Computed values

[DFT (PBEsol)] NaAg2Cl3 (sodium silver chloride) (I4/mmm): volume of the conventional unit cell (12 atoms) = 247.7 Å³
[r2SCAN+rVV10] RbTbSe2 (rubidium terbium selenide) (R-3m): volume of the conventional unit cell (hexagonal axes, 12 atoms) = 363.2 Å³